| Compound | Space group | System | Theory | Remark | Result |
|---|---|---|---|---|---|
| trigonal barium platinum zinc arsenide (Ba3Pt2Zn2As4) | P-3m1 | - | r²SCAN+rVV10 | - | elastic tensor component C11 131 GPa; elastic tensor component C12 61.9 GPa; elastic tensor component C13 37.6 GPa; elastic tensor component C33 110 GPa; elastic tensor component C44 28.5 GPa; elastic tensor component C14 -5.0 GPa |
| monoclinic barium cadmium gallium fluoride (BaCdGaF7) | C2/c | - | r2SCAN | - | distance to the convex hull 1 meV atom⁻¹; atomization energy per atom 4.43 eV/atom; ρ 5.41 g/cm^3 |
| melt-quenched amorphous silicon magnesium calcium oxynitride (Mg/(Si+Mg+Ca) = 0.34, Ca/(Si+Mg+Ca) = 0.08, N/(N+O) = 0.24) | - | - | r²SCAN+rVV10 | a learned potential made the glass | optical relative permittivity ε_opt 2.85; static dielectric constant ε0 8.10 |
| cubic calcium phosphide (Ca3P2) | Ia-3 | - | r²SCAN+rVV10 | - | elastic tensor component C11 63.7 GPa; elastic tensor component C12 33.4 GPa; elastic tensor component C44 22.0 GPa |
| tetragonal copper zirconium sulfide (Cu4ZrS4) | I-42m | - | MS-B86bl | - | orientationally averaged effective hole mass (harmonic average) 1.951 m_0 |
| trigonal InAlPAs | P3m1 | - | PBEsol | - | calculated E_gap 1.2 eV |
| beryllium zinc sulfide (BeZnS2) | - | slab cut parallel to the (010) plane, about 7 Å thick ({110} on the underlying cubic axes), with Se for the outermost S | r2SCAN | - | ionisation energy 6.2 eV |
| orthorhombic BSF | Amm2 | - | PET-MAD-S 1.6+D3(BJ) (machine-learned potential) | - | ΔEf -1.6 eV/atom |
| rhombohedral MgB9N | R-3m | n-type carriers | r²SCAN+SOC | - | Seebeck coefficient at 300 K and a carrier concentration of 1e+18 cm⁻³ -487 μV/K; Seebeck coefficient at 300 K and a carrier concentration of 1e+19 cm⁻³ -292 μV/K; Seebeck coefficient at 300 K and a carrier concentration of 1e+20 cm⁻³ -120 μV/K; Seebeck coefficient at 300 K and a carrier concentration of 1e+21 cm⁻³ -42 μV/K |
| tetragonal Cr-Ni-Al compound CrNi2Al3 | P4/mmm | -1% biaxial strain in the (001) plane | MACE-MPA-0 (machine-learned potential) | not the ground state | V/N 13 Å^3/atom |
| Ba3CmSe7 | Imm2 | - | r²SCAN+rVV10 | - | ħω_p 1.02 eV; Fermi velocity vF (rms) 1.53 ×10⁵ m/s; interconnect figure of merit ρλ 81.2 ×10⁻¹⁶ Ω m²; minimum plasma energy ħω_p 0.80 eV; maximum plasma frequency 1.27 eV; resistivity scaling figure of merit ρλ for the best axis 56.8 ×10⁻¹⁶ Ω m² |
| Heusler CuAuZn2 | Fm-3m | (111) surface, ending in half a plane of Cu over Zn | r2SCAN | - | E_surf 1.2 J m-2 |